First-principles data

1. ScInN2 [P4/mmm, no. 123]: PBEsol volume of the unit cell 47.52 Å³, number of formula units Z 1, volume per atom 11.88 Å³
2. TiGe3O8 [P2_1/c, no. 14]: r²SCAN volume of the unit cell 230.2 Å³, number of atoms in the cell 24, volume per atom 9.590 Å³
3. rock-salt ZnTe [Fm-3m]: LDA volume of the unit cell 180.6 Å³, number of formula units Z 4
4. Zn5MgS6 [C2/m]: SevenNet-0 (machine-learned potential) volume of the unit cell (Z = 2) 405.3 Å³
5. NiAl2 [P-3m1, no. 164]: EAM (force field) volume of the unit cell 40.27 Å³, number of atoms in the cell 3
6. Hf2ZrV2O10 [R3m]: PBEsol volume of the unit cell (hexagonal axes, 45 atoms) 444.0 Å³, volume per atom 9.867 Å³
7. Rb3MoHO4 [I4/mcm]: r²SCAN volume of the unit cell (36 atoms) 743.4 Å³
8. BaCdBi2 [I4/mmm, no. 139]: r2SCAN+rVV10 volume of the unit cell (Z = 4) 536.2 Å³
9. MoGa3 [Pm-3m, no. 221]: AM05 volume of the unit cell (Z = 1) 59.81 Å³, volume per atom 14.95 Å³
10. BaPtCd2 [Cmcm, no. 63]: r²SCAN volume of the unit cell (16 atoms) 418.2 Å³, volume per atom 26.14 Å³
11. CaCl2-type VO2: PBEsol volume of the unit cell 57.84 Å³, number of atoms in the cell 6
12. NaGaCl3Br [P1, no. 1]: r²SCAN volume of the unit cell (Z = 1) 179.9 Å³
13. Na2La2Si3O10 [I4/mmm, no. 139]: r²SCAN volume of the unit cell (Z = 2) 365.4 Å³, volume per atom 10.75 Å³
14. Na3AlP2 [Ibam, no. 72]: r²SCAN volume of the unit cell 535.2 Å³, number of formula units Z 4
15. PbHgS2 [P3m1, no. 156]: r²SCAN volume of the unit cell 122.2 Å³, number of formula units Z 1
16. Ir3Pt [R-3m, no. 166]: r²SCAN volume of the unit cell (hexagonal axes, Z = 3) 173.6 Å³, volume per atom 14.47 Å³
17. BaSrHf2O6 [P4/mmm, no. 123]: r²SCAN volume of the unit cell 141.3 Å³, number of formula units Z 1
18. Be3MgS2Se2 [R3m, no. 160]: SevenNet-l3i5 (machine-learned potential) volume of the unit cell (hexagonal axes, Z = 3) 430.9 Å³, volume per atom 17.95 Å³
19. TiCu3 [Pm-3m]: PBEsol volume of the unit cell (4 atoms) 51.35 Å³
20. Sr2Ru3O8 [C2/m, no. 12]: r²SCAN volume of the unit cell 359.6 Å³, number of atoms in the cell 26
21. MgNi5Sn [P4/mmm]: rVV10 volume of the unit cell (Z = 1) 98.10 Å³, volume per atom 14.01 Å³
22. Sr8Cu7BeF32 [Immm, no. 71]: r2SCAN+U volume of the unit cell 1339 Å³, number of atoms in the cell 96
23. Cs2ZnH4 [I4/mmm, no. 139]: PET-OMat-S (machine-learned potential) volume of the unit cell 271.2 Å³, number of atoms in the cell 14, volume per atom 19.37 Å³
24. C14H18Cu2Cl4N2 [C2/m]: SevenNet-l3i5+D3(BJ) (machine-learned potential) (remark: doubtful: it relaxed to a cell whose proportions differ from the given one's by over 8%) volume of the unit cell 806.8 Å³, number of formula units Z 2